First-principles data

NiAs-type IrSn(100) surface, d_slab = 10.0 Å by HSE06 -> calculated energy band gap 0.00 eV
KLi2LaCl6 [R3] by HSE06 -> calculated energy band gap 6.36 eV
double perovskite Ba2CoMoO6 by HSE06 -> calculated energy band gap 2.77 eV
α-PbO2-type magnesium hydride by r²SCAN -> calculated energy band gap 4.28 eV
Ba2V3O9 [P21] by HSE06 -> calculated energy band gap 2.89 eV
PtPdGeSi [Pm], -2% axial strain in the [001] direction by r²SCAN -> calculated energy band gap 0.00 eV
AgVNO5 [P21/c] by r2SCAN+U+rVV10 -> calculated energy band gap 1.68 eV
barium peroxide [Cmcm] by HSE06 (remark: doubtful: it relaxed to a cell whose proportions differ from the given one's by over 8%) -> calculated energy band gap 4.12 eV
cesium hexafluorotitanate [Fm-3m] by HSE06 -> calculated energy band gap 7.35 eV
HfNi2Si2 [P4/nmm] by HSE06 -> calculated energy band gap 0.00 eV
AuIrSe2 [R-3m] by LC-ωPBE -> calculated energy band gap 6.13 eV
K2Tl4O7 [P-31m] by HSE06 -> calculated energy band gap 1.17 eV
Pb3(B3O7)(NO3) [Pnma] by r2SCAN, corrected for spin-orbit coupling -> calculated energy band gap 3.40 eV
SrPdCuSi2 [I-4m2] by r²SCAN -> calculated energy band gap 0.00 eV
zinc aluminate spinel [Fd-3m], r2SCAN-optimized structure by an optimally tuned hybrid with spin-orbit coupling -> calculated energy band gap 7.53 eV
ordered Ba0.5Ca0.5O2 [P-1] by HSE06 -> calculated energy band gap 4.64 eV